Computed values

AgGaSe2 (No. 156)
functional: PET-MAD-S 1.6 (machine-learned potential)
cell volume V (Z = 1): 87.38 Å³
volume per atom: 21.85 Å³

Ni2CoTe2 (No. 166)
functional: r2SCAN
unit cell volume (hexagonal axes): 264.1 Å³
number of formula units Z: 3

AlTi2S6 (P-31m)
functional: vdW-DF3-opt2
unit cell volume (9 atoms): 167.0 Å³

Cd4OTe3 (No. 156)
functional: HSE06
unit cell volume: 242.8 Å³
number of atoms in the cell: 8